Calculated properties

r²SCAN gives the ruthenium cobalt nickel silicide RuCo2Ni2Si10 in R3m, rhombohedral (at 12 gigapascals) a lattice constant a of 3.703 Å, a lattice constant c of 46.94 Å, a density of 5.517 g/cm³, a mean distance to the nearest neighbour of 2.254 Å, a shortest distance from Ru to its first shell of neighbours of 2.341 Å and a longest distance from Ru to its first shell of neighbours of 2.519 Å.
r²SCAN+SOC gives Li3BiBr6 in C2 a valence spin splitting of 10 meV and a conduction spin splitting of 29 meV.
r²SCAN predicts that Ag7Se3S in Cm, monoclinic has a states at the Fermi level per eV per atom of its element (Ag 4d) of 0.16, a states at the Fermi level per eV per atom of its element (Se 4p) of 0.76 and a states at the Fermi level per eV per atom of its element (S 3p) of 0.41.
r²SCAN predicts that Ti and W on each other's sites in TiW3 in P4/mmm (charge: 0) has an energy to exchange two nearby atoms of -0.42 eV.
PET-OMAD-S (machine-learned potential) predicts that Al4P2BiSb in P-4m2, tetragonal has a lowest optical phonon at the zone centre (negative if imaginary) of 48.03 cm⁻¹.
r²SCAN+rVV10 predicts that a-Si0.6B0.4O1.8 (remark: a learned potential made the glass) has a mean Born charge (B) of 2.22 e, a mean Born charge (O) of -1.56 e and a mean Born charge (Si) of 3.22 e.
r²SCAN predicts that L21 HfMnRh2 has a bulk modulus of 188 GPa.
r²SCAN with HSE06 band edges gives interstitial H in RbNa2BO3 in Pmmn a zero phonon line (hole capture at charge 0) of 2.90 eV, a relaxation energy (hole capture at charge 0) of 3.06 eV, a mean phonon energy (hole capture at charge 0) of 145 meV and a classical barrier to nonradiative capture (hole capture at charge 0) of 0.00 eV.
HSE predicts that Sr2NiTeO6 in Fm-3m, cubic has an electronic permittivity of 3.78, a refractive index of 1.94, a birefringence of 0.000, a reflectance below the gap of 0.103 and an electronic polarisability of 14.2 Å³ per formula unit.
r²SCAN+rVV10 with HSE06 band edges predicts that a Sn vacancy defect in Cd2Sn2AsP3 in C2, monoclinic has a transition level above valence band (+2/0) of 0.05 eV and a transition level below conduction band (+2/0) of 0.92 eV.
GGA-PBEsol predicts that Mn substituting for Ta (site 1 of 2) in TiTaC2 in R-3m (8.33% Mn) has a lattice constant a of 3.086 Å, a lattice constant c of 60.29 Å, a mean distance from the doped site to its 6 nearest neighbours of 2.140 Å and a change in volume per atom of -0.877 %.
r²SCAN gives intermetallic Y2MnPt4Ga3 in P-4m2, tetragonal a states at Fermi level with spin-orbit coupling of 0.47 per eV per atom.
r²SCAN+rVV10 gives I4/mmm Pt2Si(100) on C2/c Ba2ZnO3(001) a shortest distance across of 1.65 Å and an interface dipole of 2.59 eV.
r²SCAN gives intermetallic V6CrFe5 in Immm, orthorhombic a field gradient Vzz (Cr) of 0.39 ×10²¹ V/m², a field gradient's asymmetry (Cr) of 0.15, a quadrupole coupling size (Cr) of 1.42 MHz and a highest NQR line (Cr) of 0.714 MHz.
HSE06+D3(BJ) gives Te2Se in P63mc, hexagonal (starting from the P63mc structure) a calculated band gap of 0.79 eV.
r²SCAN predicts that F substituting for O in AgCu2O4 in C2/c (1 in 16) has a substitution energy of -1.43 eV.